Simulation summary

FeV2S6 [C2/m], -1% uniaxial strain along [010] / r2SCAN+D3(BJ) / longest V–neighbour distance in the first coordination sphere: 2.482 Å / average transverse strain: 0.212 %